Computed values

ZnMnS2 (P-4m2), temperature: 300 by r2SCAN+rVV10 (remark: without scattering by spins) → largest eigenvalue of κ_lat (r2SCAN, phonon BTE, T = 300 K) 21.21 W/(m·K), direction-averaged phonon thermal conductivity of the isotopically pure crystal at 300 K from the Boltzmann transport equation with r2SCAN 21.44 W/(m·K), lattice thermal conductivity along the a axis at 300 K from the Boltzmann transport equation with r2SCAN 21.21 W/(m·K), lattice thermal cond. κ_latt ∥ b (T = 300 K, r2SCAN, Boltzmann eq.) 21.21 W/(m·K), κL along c at 300 K (r2SCAN-BTE) 19.11 W/(m·K)
CsTlGeTe3 (P-1) by r2SCAN+rVV10 → Vzz(Cs) 4.50 ×10²¹ V/m², asymmetry parameter of the electric field gradient at Cs 0.28, magnitude of e²qQ/h at the Cs site 0.373 MHz, highest zero-field quadrupole resonance frequency of the Cs nuclei 0.079 MHz, Vzz(Tl) -9.38 ×10²¹ V/m², asymmetry parameter of the electric field gradient at Tl 0.76
nickelblödite (Na2Ni(SO4)2·4H2O) by r2SCAN+U → energy above the convex hull 0.0 meV per atom, density 2.53 g/cm³ [experimental value: density 2.43 g/cm³ (nickelblödite)]
Nb2Se (C2/m), neutral vacant Se site (VSe), site 4i at 0.42 0 0.81, Se-rich by r2SCAN meta-GGA → formation enthalpy 3.4 eV
LiPd2Au9 (P-3m1) by MACE-MPA-0 (machine-learned potential) → lowest optical-branch frequency at the BZ center (negative for an imaginary mode) 46.92 cm-1
Cu2CdGeTe2Se2 (I-42m), disordered solid solution by r2SCAN+rVV10 → heat of formation -0.3 eV per atom
SrCa2Ni2 (C2/c) by r2SCAN meta-GGA → magnetic moment at the Ni site 0.29 μ_B
Y2MgRh2 (Immm) by r2SCAN meta-GGA → plasma energy 4.09 eV, vF,rms 5.08 ×10⁵ m/s, electrical resistivity times electron MFP 15.6 ×10⁻¹⁶ Ω m², smallest intraband plasma frequency 3.68 eV, maximum plasma energy ħω_p 4.61 eV, product of resistivity and electron mean free path along the most favourable axis 12.1 ×10⁻¹⁶ Ω m²
Ra2PbTiO6 (Amm2) by r2SCAN meta-GGA → magnetic moment 0.0 μ_B/atom
ordered Hf0.5Zr0.5O2 (Pc), Mg–Mg complex (MgHf–MgHf), an ordered alloy by PBE0 (remark: the host may rearrange around Mg_Hf–Mg_Hf(-2); Mg_Hf–Mg_Hf(-4) can rearrange into a lower defect; Mg_Hf–Mg_Hf(-4) may not be converged) → (2-/4-) thermodynamic transition level above the valence band edge 2.38 eV
Mn3Co3Pt2Ni2 (P4mm) by PBEsol+DMFT → max. long-lived d moment (PM state) 3.214 μ_B, largest unscreened (instantaneous) d-shell local moment 3.447 μ_B
ordered In0.6Ga0.4P0.4Sb0.6 (R3m), +1% uniaxial strain along [0001] by r2SCAN meta-GGA → unit-cell parameter a 4.322 Å, c-axis lattice parameter 53.94 Å, density 5.203 g/cm³, average nearest-neighbor distance ⟨dNN⟩ 2.622 Å, minimum first-shell distance around Sb 2.653 Å, largest Sb–ligand distance in the first coordination shell 2.837 Å
BeGeN2 (Pna21) by r2SCAN meta-GGA (remark: without LO-TO splitting) → highest-frequency Γ mode without LO–TO splitting 824 cm-1
indium(III) formate (C3H3InO6) (P63), Mg dopant on an In site (MgIn) by r2SCAN+rVV10 with HSE06 band edges (remark: further charges may be stable) → ZPL of the conduction-band-to-defect transition (initial charge state 0) 4.63 eV, structural relaxation energy after a defect of charge 0 captures an electron 1.57 eV, ⟨ħω⟩ (e⁻ capture, initial q = 0) 84 meV, classical activation energy for non-radiative electron capture by a centre of charge 0 1.48 eV, luminescence peak if a centre of charge 0 captures an electron radiatively 3.05 eV, FWHM at 300 K of the luminescence from electron capture by a centre of charge 0 0.89 eV
HfAgAuZn (F-43m) by r2SCAN meta-GGA → density of states at the Fermi level 0.40 per eV per atom
Ca2YScTe4 (P2/m) by r2SCAN+rVV10 → interband imaginary permittivity ε″ at 3 eV 3.5, interband imaginary permittivity ε″ at 5 eV 9.6